Computed values

With r2SCAN+U+rVV10 shifted to the HSE06 gap, we obtain for Tl2Ni(H2P2O7)2·2H2O [P-1] an E_onset (direct absorption, α = 1/μm) of 6.15 eV, a theoretical absorption onset energy minus bandgap of 0.35 eV, an E_onset (direct absorption, α = 10/μm) of 6.61 eV, a direct optical absorption coefficient α at λ = 589 nm of 0.00 per μm and an ideal solar cell efficiency η (thickness L = 0.5 μm, direct absorption) of 0.0 %.
With r2SCAN shifted to the HSE06 gap, we obtain for LiSnF3 [R3m] an E_onset (direct absorption, α = 1/μm) of 5.21 eV, a theoretical absorption onset energy minus bandgap of 0.32 eV, an E_onset (direct absorption, α = 10/μm) of 5.27 eV, a direct optical absorption coefficient α at λ = 589 nm of 0.00 per μm and an ideal solar cell efficiency η (thickness L = 0.5 μm, direct absorption) of 0.0 %.
Calculations on Cs4AuBrF2 [I4/mmm] with r2SCAN+rVV10 shifted to the HSE06 gap yield an E_onset (direct absorption, α = 1/μm) of 3.56 eV, a theoretical absorption onset energy minus bandgap of 0.02 eV, an E_onset (direct absorption, α = 10/μm) of 3.87 eV, a direct optical absorption coefficient α at λ = 589 nm of 0.00 per μm and an ideal solar cell efficiency η (thickness L = 0.5 μm, direct absorption) of 1.0 %.
Calculations on Rb3Li2TiF9 [P-3m1] with r2SCAN shifted to the HSE06 gap yield an E_onset (direct absorption, α = 1/μm) of 6.05 eV, a theoretical absorption onset energy minus bandgap of 0.49 eV, an E_onset (direct absorption, α = 10/μm) of 7.55 eV, a direct optical absorption coefficient α at λ = 589 nm of 0.00 per μm and an ideal solar cell efficiency η (thickness L = 0.5 μm, direct absorption) of 0.0 %.
Calculations on K3Tm3NpS8 [R-3m] with r2SCAN+rVV10 shifted to the HSE06 gap (remark: 4f levels left out) yield an E_onset (direct absorption, α = 1/μm) of 3.19 eV, a theoretical absorption onset energy minus bandgap of 0.21 eV, an E_onset (direct absorption, α = 10/μm) of 4.06 eV, a direct optical absorption coefficient α at λ = 589 nm of 0.00 per μm and an ideal solar cell efficiency η (thickness L = 0.5 μm, direct absorption) of 1.3 %.
With r2SCAN shifted to the HSE06 gap, we obtain for Fr3(B12H12)Br [R-3m] an E_onset (direct absorption, α = 1/μm) of 5.73 eV, a theoretical absorption onset energy minus bandgap of 0.07 eV, an E_onset (direct absorption, α = 10/μm) of 6.94 eV, a direct optical absorption coefficient α at λ = 589 nm of 0.00 per μm and an ideal solar cell efficiency η (thickness L = 0.5 μm, direct absorption) of 0.0 %.
Calculations on C5H11O6P [P-1] with r2SCAN+rVV10 shifted to the HSE06 gap yield an E_onset (direct absorption, α = 1/μm) of 7.41 eV, a theoretical absorption onset energy minus bandgap of 0.30 eV, an E_onset (direct absorption, α = 10/μm) of 9.20 eV, a direct optical absorption coefficient α at λ = 589 nm of 0.00 per μm and an ideal solar cell efficiency η (thickness L = 0.5 μm, direct absorption) of 0.0 %.
Calculations on (NO2)OsF6 [Cmmm] with r2SCAN+rVV10 shifted to the HSE06 gap yield an E_onset (direct absorption, α = 1/μm) of 3.63 eV, a theoretical absorption onset energy minus bandgap of 0.03 eV, an E_onset (direct absorption, α = 10/μm) of 3.80 eV, a direct optical absorption coefficient α at λ = 589 nm of 0.00 per μm and an ideal solar cell efficiency η (thickness L = 0.5 μm, direct absorption) of 0.7 %.
With r2SCAN shifted to the HSE06 gap, we obtain for LiPuF6 [R-3] an E_onset (direct absorption, α = 1/μm) of 4.51 eV, a theoretical absorption onset energy minus bandgap of 0.77 eV, an E_onset (direct absorption, α = 10/μm) of 6.19 eV, a direct optical absorption coefficient α at λ = 589 nm of 0.00 per μm and an ideal solar cell efficiency η (thickness L = 0.5 μm, direct absorption) of 0.1 %.
With r2SCAN+rVV10 shifted to the HSE06 gap, we obtain for C6H10N4O4 [P-1] an E_onset (direct absorption, α = 1/μm) of 5.71 eV, a theoretical absorption onset energy minus bandgap of 0.67 eV, an E_onset (direct absorption, α = 10/μm) of 6.30 eV, a direct optical absorption coefficient α at λ = 589 nm of 0.00 per μm and an ideal solar cell efficiency η (thickness L = 0.5 μm, direct absorption) of 0.0 %.
Calculations on Tl2VF5 [C2/c] with r2SCAN+U shifted to the HSE06 gap yield an E_onset (direct absorption, α = 1/μm) of 4.68 eV, a theoretical absorption onset energy minus bandgap of 1.12 eV, an E_onset (direct absorption, α = 10/μm) of 5.51 eV, a direct optical absorption coefficient α at λ = 589 nm of 0.00 per μm and an ideal solar cell efficiency η (thickness L = 0.5 μm, direct absorption) of 0.2 %.
Calculations on LiBiF4 [I41/a] with r2SCAN shifted to the HSE06 gap yield an E_onset (direct absorption, α = 1/μm) of 6.53 eV, a theoretical absorption onset energy minus bandgap of 0.26 eV, an E_onset (direct absorption, α = 10/μm) of 6.85 eV, a direct optical absorption coefficient α at λ = 589 nm of 0.00 per μm and an ideal solar cell efficiency η (thickness L = 0.5 μm, direct absorption) of 0.0 %.